We ran HSE06+SOC on the GaAs/GaAs0.8125P0.1875 interface, strained to GaAs (110) and found that its conduction band lineup (second layer measured from the first layer) is 0.065 eV, its valence band lineup (first layer measured from the second layer) is 0.063 eV, its calculated energy gap of the first layer is 1.304 eV and its calculated energy gap of the second layer is 1.433 eV.